First-principles data

trigonal Sc3C2 in P-3m1, #164 | PET-OMat-S (machine-learned potential) | volume of the conventional unit cell (Z = 1): 81.31 Å³
CuScO2 in P4/mmm | AM05 | volume of the conventional unit cell: 41.38 Å³ | number of atoms in the cell: 4 | volume per atom: 10.34 Å³
BeZn3SeTe3 in Pmm2 | r2SCAN+rVV10 | unit cell volume (8 atoms): 200.9 Å³ | volume per atom: 25.11 Å³
trigonal BeZnO2 in P3m1, #156 | PBE+D3(BJ) | volume of the conventional unit cell (Z = 1): 37.45 Å³